Simulation summary

- FePdCu [P2₁/m, no. 11]: DFT (r2SCAN) V_zz(Fe) 3.42 ×10²¹ V/m², EFG asymmetry (Fe) 0.37, V_zz(Pd) 1.19 ×10²¹ V/m², EFG asymmetry (Pd) 0.26, abs(C_Q) for Pd 18.9 MHz, highest pure quadrupole resonance frequency of palladium 5.60 MHz
- LaY3Pd4 [Pm]: DFT (r2SCAN) mean net atomic charge of La from Bader analysis 1.36 e, mean net atomic charge of Y from Bader analysis 1.64 e, mean net atomic charge of Pd from Bader analysis -1.57 e
- Cu5Sb2 [Ibam]: DFT (r2SCAN) reflectivity at 450 nm 63 %, reflectivity at 550 nm 60 %, reflectivity at 633 nm 57 %, reflectivity at 650 nm 57 %
- tin monosulfide (100) contacted by copper dialuminide (101): r2SCAN+rVV10 with HSE06 band edges (remark: this method failed a lab check: a barrier's change between two metals on one substrate) φ_Bp 0.81 eV
- Ba4SrGa5Sn [P-6m2]: DFT (r2SCAN) ε′(633 nm) 5.4, ε_2 at 633 nm 22
- Sn5Ge3O8 [P4mm], P4mm order with 33% unlike pairs: rev-vdW-DF2 volume 16.6 Å³/atom
- LuBiO₄ [P2/c, no. 13]: hybrid DFT (HSE06) calculated bandgap 2.01 eV
- CoPdAs [P4/nmm, no. 129]: DFT (r2SCAN) modulus of rigidity (G) 52.9 GPa, Young's modulus E 144 GPa, Poisson coefficient 0.36, theoretical density 9.71 g/cm3, K 174 GPa, universal anisotropy factor A_U 0.30
- TmTiGe [P4/nmm, no. 129]: DFT (r2SCAN) compression modulus 98 GPa
- Sc5PTe4 [R-3m]: r2SCAN+rVV10 theoretical density 5.35 g/cm3, ΔE vs. competing phases 71 meV/atom, E_coh per atom 4.86 eV atom⁻¹, density of states at the Fermi energy 0.60 per eV per atom
- AcCd2Al2 [I4/mmm]: DFT (r2SCAN) formation energy per atom -0.38 eV atom⁻¹
- C₇H₈Cl₃N₄ORe [P1̄, no. 2]: r2SCAN+rVV10 modulus of rigidity (G) 6.0 GPa, Young's modulus E 15.7 GPa, Poisson coefficient 0.32, theoretical density 2.68 g/cm3, K 13.7 GPa, universal anisotropy factor A_U 3.7
- Y₂Ni₃Si₂ [C2/m, no. 12]: DFT (r2SCAN) L* value 76, CIELAB red-green coordinate a* 2, b* coordinate in CIELAB colour space 8, metric chroma C*_ab 8
- Co3MnTe4 [P-43m]: DFT (r2SCAN) d_NN(Co–Te) 2.61 Å, d_NN(Mn–Te) 2.67 Å
- TiNi3Zn2 [P-3m1]: DFT (r2SCAN) V_zz(Ti) 0.12 ×10²¹ V/m², EFG asymmetry (Ti) 0.00, abs(C_Q) for Ti 0.737 MHz, highest pure quadrupole resonance frequency of titanium 0.158 MHz
- Nb₂RhPd [P4/mmm, no. 123]: DFT (r2SCAN) L* value 85, CIELAB red-green coordinate a* -1, b* coordinate in CIELAB colour space 10, metric chroma C*_ab 10